FeMgO$_4$Sc (Imma) was studied in HSE06 hybrid DFT, where its computed minimum vertical gap between the valence and conduction bands equals 4.24 eV.